Simulation summary

## HfInBi2 [R-3m]
r2SCAN+rVV10 results
atomic volume: 28.2 Å3/atom

## CuAu-ordered copper indium telluride [P-4m2], temperature: 300 K
r2SCAN+rVV10 results
heat-carrier mean free path (median): 92 nm
median vg of heat-carrying phonons: 1.8 km/s
κ-weighted median phonon relaxation time: 53 ps

## SrGaH5 [Pnma], (101) facet, terminated by a half layer of H, with 2 H, GaH, a half layer of H and Ga beneath, from the bulk band edges
r2SCAN results
CBM depth below vacuum: 2.04 eV

## SrSnBr4 [P2/m]
HSE06 results
calculated minimum direct band gap: 3.62 eV
calculated band gap in the presence of spin-orbit coupling: 3.26 eV
calculated lowest direct energy gap with spin–orbit effects: 3.54 eV

## CaTi2Pt2 [I4/mmm]
r2SCAN results
calculated E_gap: 0.00 eV

## Sc3Cu4Ga7 [C2/m]
r2SCAN results
electron occupation of the 4p subshell per gallium atom: 2.5
centroid of the occupied Ga 4p PDOS (EF = 0): -3.55 eV

## Sr3Ni2O6 [R-3c]
r2SCAN+U results
mean atoms-in-molecules (AIM) charge on Sr: 1.59 e
mean atoms-in-molecules (AIM) charge on Ni: 1.36 e
mean atoms-in-molecules (AIM) charge on O: -1.24 e

## barium yttrium oxide [Cmcm], lattice fixed to that of BaLa2O4
HSE12s results
frequency of the lowest Γ-point optical mode (negative values denote imaginary frequencies): -130.7 cm^-1

## Hf2FeCo6 [C2/m]
mBEEF results
remark: doubtful: it includes the strain energy of another functional's geometry
enthalpy of formation: -0.27 eV atom⁻¹

## TiCd [P4/nmm]
r2SCAN results
ε′(633 nm): 1.1
imaginary part of the relative permittivity at 633 nm: 25

## yttrium carbodiimide [R-3c]
HSE06 results
calculated E_gap: 5.22 eV

## BaPbAl4Se4Te4 [C222], on the lattice of BaCaAl4Se4Te4
r2SCAN results
calculated E_gap: 2.22 eV

## zirconium tin carbide MAX phase [P63/mmc]
r2SCAN0 results
bulk modulus B0: 141 GPa

## Y3Ni4Ga4 [Immm]
r2SCAN results
CIELAB lightness: 81
redness (a*): 0.00
b*: 8
CIELAB chroma C*: 8

## A15 Nb3Si, (100) facet, terminated by a half layer of Nb, with Nb2Si beneath
r2SCAN results
mean specific surface energy: 2.27 J m-2
mean surface stress (fxx + fyy)/2 (tension positive): 2.7 N/m

## moskvinite KNa2YSi6O15
r2SCAN with HSE06 band edges results
remark: only lower bounds
p-type doping limit above the VBM: 1.74 eV
n-type doping limit below the CBM: 0.61 eV

## barium arsenide [P-3m1]
WC results
atomic volume: 36.8 Å3/atom

## carbon [Fd-3m], (Si_C + P_C) complex
HSE06 results
remark: the host may rearrange around P_C–Si_C(-3)
trap level Et − Ev (-1/-3): 5.11 eV
trap depth Ec − Et (-1/-3): 0.20 eV

## Pb4GeTe5 [I4]
mBEEF results
remark: doubtful: it includes the strain energy of another functional's geometry
enthalpy of formation: -0.32 eV atom⁻¹

## zinc molybdate [P2/c], (001) facet, O-terminated, with O and ZnMo beneath
r2SCAN results
surface energy γ: 0.77 J m-2

## InAsSe3 [C2/m]
HSE06+SOC results
carrier concentration n = p in the undoped material at 600 K: 2.3e+16 cm⁻³
carrier concentration n = p in the undoped material at 900 K: 6.3e+17 cm⁻³

## Sc2PtCu2AuAl2 [P-4m2]
r2SCAN results
DOS at the Fermi level (SOC included): 0.47 per eV per atom

## Sn5SbSe4 [I4/m]
r2SCAN+rVV10 results
mean atoms-in-molecules (AIM) charge on Sn: 0.81 e
mean atoms-in-molecules (AIM) charge on Sb: -0.50 e
mean atoms-in-molecules (AIM) charge on Se: -0.89 e

## Ca4Pt3 [R-3m]
r2SCAN results
DOS at the Fermi level (SOC included): 0.31 per eV per atom
atomization energy per atom with SOC: 4.24 eV atom⁻¹

## melt-quenched amorphous Se-Sb-Ge-S (22 at.% Sb, 20 at.% Ge and 15 at.% S, balance Se)
r2SCAN+rVV10 results
remark: a learned potential made the glass
ρ: 4.59 g/cc

## melt-quenched amorphous Ge-Te-Se (36 at.% Te and 27 at.% Se, balance Ge)
r2SCAN+rVV10 results
remark: a learned potential made the glass
ρ: 4.978 g/cc
elastic modulus (E): 21.712 GPa
mean number of nearest neighbours: 2.760
mean bond length: 2.552 Å
E_form: -0.048 eV atom⁻¹

## Pnma GdGaO3(100) on Pca21 ZrO2(110)
r2SCAN+rVV10 with HSE06 band edges results
remark: 4f levels left out
Ev(GdGaO3) - Ev(ZrO2): 0.30 eV
Ec(GdGaO3) - Ec(ZrO2): 0.62 eV

## Hg4RhNi [I4/mmm]
PBEsol results
atomic volume: 20.0 Å3/atom

## Ba3BiC3H3TeIF6 [P3], spin-restricted
rev-vdW-DF2 results
atomic volume: 18.7 Å3/atom

## Zn5Al4 [I4/mmm]
r2SCAN results
Vzz(Al): -0.37 ×10²¹ V/m²
Al-site field-gradient asymmetry parameter: 0.01
magnitude of e²qQ/h at the Al site: 1.33 MHz
highest pure quadrupole resonance frequency of aluminum: 0.399 MHz

## Zr3PtAl3Si2 [P-62m]
r2SCAN results
calculated band gap in the presence of spin-orbit coupling: 0.00 eV

## γ-lithium aluminate
r2SCAN results
length of lattice vector a: 5.160 Å
c lattice constant: 6.243 Å
mass density: 2.634 g/cc
average nearest-neighbor distance ⟨dNN⟩: 1.801 Å
experiment: a = 5.169, c = 6.267 Å (γ), density 2.55 g/cm³ (γ)